Compound	System	Theory	Remark	Result
Cu(111) contact to BeO₂H₂(101)	-	r²SCAN+rVV10 with HSE06 band edges	this method failed a lab check: a barrier's change between two metals on one substrate	φBn 2.49 eV; φBp 5.11 eV
Ni₃Ge(100) contact to TaON(100)	-	r²SCAN+rVV10 with HSE06 band edges	this method failed a lab check: a barrier's change between two metals on one substrate	φBn 0.29 eV; φBp 2.79 eV
P63/mmc Nb2GaC(0001) on P3221 SiO2(10-10)	-	r²SCAN+rVV10 with HSE06 band edges	this method failed a lab check: a barrier's change between two metals on one substrate	φBn 2.71 eV; φBp 5.15 eV
TaB₂(0001) contact to ZnSe(110)	-	r²SCAN+rVV10 with HSE06 band edges	this method failed a lab check: a barrier's change between two metals on one substrate	φBn 0.217 eV; φBp 2.12 eV
R-3m MoB2(10-14) on P-4m2 AlGaAs2(100) [zincblende (110)]	-	r²SCAN+rVV10 with HSE06 band edges	this method failed a lab check: a barrier's change between two metals on one substrate	φBn 0.87 eV; φBp 0.88 eV
Ag₃In contact on AlSb(001)	-	r²SCAN with HSE06 band edges	this method failed its lab check	φBn 0.94 eV; φBp 0.63 eV
α-W(110) contact to Cu₃NbSe₄(100)	-	r²SCAN+rVV10 with HSE06 band edges	this method failed a lab check: a barrier's change between two metals on one substrate	φBn 1.10 eV; φBp 1.05 eV
Fd-3m Ti2C(110) on Fd-3m C(110)	-	r²SCAN+rVV10 with HSE06 band edges	this method failed a lab check: a barrier's change between two metals on one substrate	φBn 4.36 eV; φBp 0.95 eV
interstitial O at the Al(001)/Ge(001) interface	1.55×10¹⁴ per cm²	r2SCAN	an idealized interface; this method failed its lab check	electron Schottky barrier height 0.19 eV; SBH for holes 0.16 eV
AuGa on SiGe(001)	-	r²SCAN with HSE06 band edges	this method failed its lab check	φBn 0.82 eV; φBp 0.22 eV
NbPtSi contact on 4H-SiC(000-1)	-	r²SCAN with HSE06 band edges	this method failed its lab check	φBn 1.05 eV; φBp 2.08 eV
Ta₂C contact on CdSe(000-1)	-	r²SCAN with HSE06 band edges	this method failed its lab check	φBn 0.02 eV; φBp 1.40 eV